DFT results

Y2RhSi2 [C2/m] by r2SCAN -> field gradient Vzz (Rh) 4.68 ×10²¹ V/m², field gradient's asymmetry (Rh) 0.72
potassium barium yttrium fluoride (K2BaYF8) [I-4m2] by r2SCAN -> field gradient Vzz (Ba) -4.38 ×10²¹ V/m², field gradient's asymmetry (Ba) 0.00, quadrupole coupling size (Ba) 25.0 MHz, highest NQR line (Ba) 12.5 MHz, field gradient Vzz (Y) 1.08 ×10²¹ V/m², field gradient's asymmetry (Y) 0.00
Ni5(TeO3)4Br2 [C2/c] by r2SCAN+U+rVV10 -> field gradient Vzz (Br) -12.8 ×10²¹ V/m², field gradient's asymmetry (Br) 0.83, quadrupole coupling size (Br) 95.5 MHz, highest NQR line (Br) 52.9 MHz
Ga3Sn intermetallic [Cmcm] by r2SCAN -> field gradient Vzz (Sn) 1.87 ×10²¹ V/m², field gradient's asymmetry (Sn) 0.39
hafnium niobium antimonide (HfNb2Sb) [Cmcm] by r2SCAN -> field gradient Vzz (Hf) -15.2 ×10²¹ V/m², field gradient's asymmetry (Hf) 0.51, quadrupole coupling size (Hf) 1240 MHz, highest NQR line (Hf) 258 MHz, field gradient Vzz (Sb) -2.16 ×10²¹ V/m², field gradient's asymmetry (Sb) 0.89
MgCr2Al10 intermetallic [Cmcm] by r2SCAN -> field gradient Vzz (Mg) 0.06 ×10²¹ V/m², field gradient's asymmetry (Mg) 0.47, quadrupole coupling size (Mg) 0.268 MHz, highest NQR line (Mg) 0.077 MHz, field gradient Vzz (Cr) 1.91 ×10²¹ V/m², field gradient's asymmetry (Cr) 0.16
PbInI2Cl [Cmcm] by r2SCAN+rVV10 -> field gradient Vzz (I) -16.9 ×10²¹ V/m², field gradient's asymmetry (I) 0.02, quadrupole coupling size (I) 282 MHz, highest NQR line (I) 84.4 MHz, field gradient Vzz (Cl) 4.55 ×10²¹ V/m², field gradient's asymmetry (Cl) 0.44
AcNiSn2 [Cmcm] by r2SCAN -> field gradient Vzz (Ac) 8.10 ×10²¹ V/m², field gradient's asymmetry (Ac) 0.92, field gradient Vzz (Ni) -1.42 ×10²¹ V/m², field gradient's asymmetry (Ni) 0.36, quadrupole coupling size (Ni) 5.56 MHz, highest NQR line (Ni) 2.84 MHz